DFT results

Calculations on Te at the Sb position in Au3Sb4Y3 in I-43d with r2SCAN with HSE06 band edges (remark: further charges may be stable) yield a transition level above valence band (+1/0) of 0.96 eV and a transition level below conduction band (+1/0) of 0.01 eV.